Simulation summary

NbW3 (#65) was studied in PET-MAD-S 1.6 (machine-learned potential), where its unit cell volume equals 131.6 Å³ and its number of atoms in the cell equals 8.

Nb2W2CN3 (#156) was studied in r²SCAN+SOC, where its unit cell volume (Z = 1) equals 84.39 Å³ and its volume per atom equals 10.55 Å³.

ZnGa2S4 (#164) was studied in HSE06+D3, where its volume of the conventional unit cell equals 275.7 Å³ and its number of atoms in the cell equals 14.

Within DFT-r2SCAN, MgRhSn (#129) is found to have a unit-cell volume (6 atoms) of 116.9 Å³ and a volume per atom of 19.48 Å³.

InB3Sb2As2 (#160) was studied in DFT-r2SCAN, where its unit cell volume (hexagonal axes) equals 463.9 Å³, its number of atoms in the cell equals 24 and its volume per atom equals 19.33 Å³.

Within MACE-MPA-0 (machine-learned potential), TcO2 (#14) is found to have a cell volume V (12 atoms) of 129.9 Å³ and a volume per atom of 10.82 Å³.

Within DFT-r2SCAN, FeCu (#123) is found to have a volume of the conventional unit cell (2 atoms) of 23.60 Å³.

Nb6O (#12) was studied in DFT-PBEsol, where its conventional cell volume equals 224.1 Å³ and its number of formula units Z equals 2.

Within DFT-HSE06, Ti3TaTl2C2 (#156) is found to have a unit-cell volume (Z = 1) of 121.2 Å³.

CsAuI6 (#2) was studied in r²SCAN+rVV10, where its unit cell volume equals 333.2 Å³ and its number of formula units Z equals 1.

Within DFT-r2SCAN, La2Ir3CuAl4 (#115) is found to have a unit-cell volume of 188.5 Å³ and a number of atoms in the cell of 10.

Within DFT-PBEsol, Pd5In2Ge (#55) is found to have a unit cell volume of 253.3 Å³ and a number of atoms in the cell of 16.

Within r²SCAN+rVV10, Gd2MgSe4 (#227) is found to have a cell volume V (56 atoms) of 1590 Å³.

Within DFT-r2SCAN, LaPtGa2 (#63) is found to have a volume of the conventional unit cell (Z = 4) of 330.4 Å³.

Al2GaB3N6 (#8) was studied in PET-OMat-S (machine-learned potential), where its volume of the unit cell equals 203.6 Å³ and its number of atoms in the cell equals 24.

Within DFT-PBEsol, CaBiSbO6 (#149) is found to have a unit-cell volume of 126.1 Å³ and a number of formula units Z of 1.

Within DFT-PBEsol, BaCaZn (P4/nmm) is found to have a volume of the unit cell of 203.7 Å³, a number of atoms in the cell of 6 and a volume per atom of 33.95 Å³.

Y2InGaO6 (P-6m2) was studied in DFT-PBEsol, where its cell volume (10 atoms) equals 131.8 Å³ and its volume per atom equals 13.18 Å³.

Cu2RhTiO6 (#34) was studied in DFT-r2SCAN, where its volume of the conventional unit cell (40 atoms) equals 396.0 Å³ and its volume per atom equals 9.900 Å³.

Within EAM (force field), Al2Cu (#10) is found to have a unit cell volume of 91.30 Å³, a number of formula units Z of 2 and a volume per atom of 15.22 Å³.

Sr7Ru2O12 (#55) was studied in DFT-r2SCAN, where its unit cell volume (Z = 2) equals 627.5 Å³.

Within r²SCAN+U, LiTi2O4 (#74) is found to have a unit cell volume of 301.0 Å³ and a number of atoms in the cell of 28.

NbBS (#164) was studied in DFT-r2SCAN, where its cell volume (6 atoms) equals 87.90 Å³ and its volume per atom equals 14.65 Å³.

Within r²SCAN+rVV10, Hf2Pd2SnSb (P-4m2) is found to have a unit cell volume of 125.6 Å³, a number of atoms in the cell of 6 and a volume per atom of 20.93 Å³.

Within PET-OMat-S (machine-learned potential), TiMo3W2PtAl (#6) is found to have a unit cell volume (Z = 1) of 125.2 Å³.

Within DFT-r2SCAN, Ca3Co2O7 (#36) is found to have a conventional cell volume of 517.4 Å³ and a number of formula units Z of 4.

Mn3O5 (#13) was studied in r²SCAN+U, where its conventional cell volume equals 325.1 Å³, its number of formula units Z equals 4 and its volume per atom equals 10.16 Å³.

WSTe (P-3m1) was studied in SevenNet-0+D3(BJ) (machine-learned potential), where its unit cell volume equals 121.6 Å³ and its number of atoms in the cell equals 6.

wurtzite InP (#186) was studied in revTPSS, where its cell volume equals 103.7 Å³ and its number of atoms in the cell equals 4.

Ba3Te4 (#71) was studied in DFT-PBE, where its unit cell volume equals 606.6 Å³ and its number of atoms in the cell equals 14.

Ba2CaIrO6 (Fm-3m) was studied in DFT-r2SCAN, where its cell volume V (Z = 4) equals 586.4 Å³.

Within AM05, MgZnMo2As4 (#164) is found to have a cell volume V (8 atoms) of 140.1 Å³.